{"compound": "ZnMnSr2O2Se2", "space_group": "P3m1, No. 156", "method": "LDA+U", "calculated band gap [eV]": 1.13}
{"compound": "LuFe2O4", "space_group": "R-3m", "method": "r2SCAN0", "energy of formation [eV/atom]": -2.60}
{"compound": "NbGaBa2O6", "space_group": "Fm-3m, No. 225", "method": "DD-r2SCANH", "calculated smallest direct gap [eV]": 5.573}
{"compound": "LiMnTeO6", "space_group": "P312", "method": "DFT-r2SCAN", "mean Bader basin volume (Li) [Å³]": 3.4, "mean Bader basin volume (Mn) [Å³]": 6.5, "mean Bader basin volume (Te) [Å³]": 8.6, "mean Bader basin volume (O) [Å³]": 13.2}
{"compound": "URh2O6", "space_group": "P4_2/mnm, No. 136", "system": "300 K", "method": "DFT-r2SCAN", "cubic forces at classical thermal displacements percent of harmonic": 14, "four phonon percent of heat carrying phonons scattering": 3, "tunnelling percent of conductivity": 1}
{"compound": "Rb12BaSn5I12", "space_group": "P3m1", "method": "DFT-r2SCAN", "volume [Å³/atom]": 47.1}
{"compound": "BSeF", "space_group": "R3m", "system": "at 300 K", "method": "r2SCAN+rVV10", "frequency below which heat is carried (50%) [cm-1]": 67, "frequency below which heat is carried (90%) [cm-1]": 143}
{"compound": "ordered AuAlSe0.5S1.5", "space_group": "Cm, No. 8", "method": "SCAN", "remark": "doubtful: it includes the strain energy of another functional's geometry", "energy of formation [eV/atom]": -0.71}
{"compound": "GaInZnTe4", "space_group": "I-4, No. 82", "system": "conduction-band electrons", "method": "r2SCAN+SOC", "Seebeck coefficient at 900 K (doping 1e+18 per cm³) [μV/K]": -632, "Seebeck coefficient at 900 K (doping 1e+19 per cm³) [μV/K]": -436, "Seebeck coefficient at 900 K (doping 1e+20 per cm³) [μV/K]": -248, "Seebeck coefficient at 900 K (doping 1e+21 per cm³) [μV/K]": -108}
{"compound": "NaLa(SO4)2 (sodium lanthanum sulfate)", "space_group": "P-1, No. 2", "method": "DFT-r2SCAN", "nearest neighbours (S–O) [Å]": 1.47, "nearest neighbours (Na–O) [Å]": 2.41, "nearest neighbours (La–O) [Å]": 2.53}
{"compound": "SnY2F8", "space_group": "C2/m, No. 12", "method": "DFT-r2SCAN", "energy above hull [meV/atom]": 66, "cohesive energy [eV/atom]": 5.54, "density [g/cm³]": 5.10, "formation energy with spin-orbit coupling [eV/atom]": -3.849}
{"compound": "U2KCs2O7", "space_group": "Cmcm, No. 63", "method": "r2SCAN+U", "net moment [μB/atom]": 0.08}